monolayer PdSe2 on Pt(111) by r2SCAN+rVV10 with HSE06 band edges (remark: the sheet didn't stay whole; this method failed a lab check: a barrier's change between two contacts, against spectra) → ΦBn 1.029 eV, ΦBp 1.216 eV
NbGa₃ in contact with Ge(100) by r2SCAN with HSE06 band edges (remark: this method failed its lab check) → ΦBn 0.56 eV, ΦBp 0.09 eV
I4/mcm Mo5Si3(110) on P-3m1 HfSe2(0001) by r2SCAN+rVV10 with HSE06 band edges (remark: this method failed a lab check: a barrier's change between two metals on one substrate) → ΦBn 0.18 eV, ΦBp 0.82 eV
RuO₂ in contact with 3C-SiC(110) by r2SCAN with HSE06 band edges (remark: this method failed its lab check) → ΦBn 1.32 eV, ΦBp 0.90 eV
Tc(10-10)/ZnSnP₂(101) interface by r2SCAN+rVV10 with HSE06 band edges (remark: this method failed a lab check: a barrier's change between two metals on one substrate) → ΦBn 1.19 eV, ΦBp 0.531 eV
Rh(111) on ThO2(111) (fluorite structure) by r2SCAN+rVV10 with HSE06 band edges → ΦBn 3.01 eV
Pnnm Ti2Se(010) on I4/mmm Ba2ZnN2(101) by r2SCAN+rVV10 with HSE06 band edges (remark: this method failed a lab check: a barrier's change between two metals on one substrate) → ΦBn -0.04 eV, ΦBp 1.22 eV
Si-terminated La₂SiO₅(010) covered by Rh(001) by r2SCAN+rVV10 with HSE06 band edges → ΦBn 2.84 eV
Na in contact with GaSb(100) by r2SCAN with HSE06 band edges (remark: this method failed a lab check: a barrier's change between two contacts on one III–V crystal; this method failed a lab check: a barrier's change between two nitrides or other such compounds on Si or Ge) → ΦBn 0.0430 eV, ΦBp 0.494 eV
Im-3m Mo(100) on C2/m Al2O3(100) by r2SCAN+rVV10 with HSE06 band edges (remark: this method failed a lab check: a barrier's change between two metals on one substrate) → ΦBn 1.72 eV, ΦBp 4.91 eV
P63/mmc Cr2AlC(0001) on R-3c InF3(01-12), fit 2 by r2SCAN+rVV10 with HSE06 band edges (remark: this method failed a lab check: a barrier's change between two metals on one substrate) → ΦBn -0.208 eV, ΦBp 6.65 eV
Ag(100)/SnF₄(001) interface by r2SCAN+rVV10 with HSE06 band edges (remark: this method failed a lab check: a barrier's change between two metals on one substrate) → ΦBn -0.0269 eV, ΦBp 5.57 eV